crystal, space group, case, method, remark, result
zinc-blende MgSe, F-43m, "Mg vacancy, in the growth that favours it most", r²SCAN+rVV10 with HSE06 band edges, further charges may be stable, formation energy E_f of the defect with charge +3 for a Fermi level at the top of the valence band 1.19 eV; formation energy E_f of the defect with charge +2 for a Fermi level at the top of the valence band 0.97 eV; formation energy E_f of the defect with charge 0 for a Fermi level at the top of the valence band 3.10 eV; formation energy E_f of the defect with charge -1 for a Fermi level at the top of the valence band 3.65 eV; formation energy E_f of the defect with charge -2 for a Fermi level at the top of the valence band 5.96 eV
Ag3SbSe2S2, "C2, no. 5", "sulfur-site fluorine (F_S), under the most favorable growth conditions for the defect", r²SCAN+rVV10 with HSE06 band edges, further charges may be stable, formation energy E_f of the defect with charge +1 for a Fermi level at the top of the valence band 0.57 eV; formation energy E_f of the defect with charge -1 for a Fermi level at the top of the valence band 1.72 eV
barium zirconium borate, "R-3, no. 148", "barium-site erbium (Er_Ba), under the most favorable growth conditions for the defect", r²SCAN with HSE06 band edges, -, formation energy E_f of the defect with charge +1 for a Fermi level at the top of the valence band -1.83 eV; formation energy E_f of the defect with charge 0 for a Fermi level at the top of the valence band 2.91 eV; formation energy E_f of the defect with charge -1 for a Fermi level at the top of the valence band 8.36 eV
Sr2LaGaO5, Fmmm, "Mg on La's site, in the growth that favours it most", r²SCAN with HSE06 band edges, -, formation energy E_f of the defect with charge +1 for a Fermi level at the top of the valence band 1.11 eV; formation energy E_f of the defect with charge 0 for a Fermi level at the top of the valence band 1.66 eV; formation energy E_f of the defect with charge -1 for a Fermi level at the top of the valence band 2.78 eV
C8H4F3N, "P2_1/c, no. 14", "fluorine-site oxygen (O_F), defect on 4e at 0.44, 0.51, 0.36, at the chemical potentials of the phases the host would decompose to", r²SCAN+rVV10 with HSE06 band edges, -, formation energy E_f of the defect with charge +1 for a Fermi level at the top of the valence band 1.92 eV; formation energy E_f of the defect with charge 0 for a Fermi level at the top of the valence band 2.12 eV; formation energy E_f of the defect with charge -1 for a Fermi level at the top of the valence band 3.98 eV
Al4CO4, Cmc21, "O on C's site, in the growth that favours it most", r²SCAN with HSE06 band edges, -, formation energy E_f of the defect with charge +2 for a Fermi level at the top of the valence band -3.02 eV; formation energy E_f of the defect with charge 0 for a Fermi level at the top of the valence band 3.00 eV; formation energy E_f of the defect with charge -1 for a Fermi level at the top of the valence band 7.96 eV; formation energy E_f of the defect with charge -2 for a Fermi level at the top of the valence band 13.88 eV
calcium thiogallate, "Fddd, no. 70", "sulfur-on-gallium antisite (S_Ga), Wyckoff site 32h, x = 0.12, y = 0.26, z = 0.75, growth conditions giving the lowest defect formation energy", r²SCAN with HSE06 band edges, -, formation energy E_f of the defect with charge +3 for a Fermi level at the top of the valence band 0.85 eV; formation energy E_f of the defect with charge +2 for a Fermi level at the top of the valence band 0.51 eV; formation energy E_f of the defect with charge +1 for a Fermi level at the top of the valence band 0.99 eV; formation energy E_f of the defect with charge 0 for a Fermi level at the top of the valence band 2.18 eV; formation energy E_f of the defect with charge -1 for a Fermi level at the top of the valence band 4.15 eV; formation energy E_f of the defect with charge -2 for a Fermi level at the top of the valence band 6.59 eV
BeZnSn2As4, I-4, "C on As's site, in the growth that favours it most", r²SCAN with HSE06 band edges, -, formation energy E_f of the defect with charge 0 for a Fermi level at the top of the valence band 2.93 eV; formation energy E_f of the defect with charge -1 for a Fermi level at the top of the valence band 2.96 eV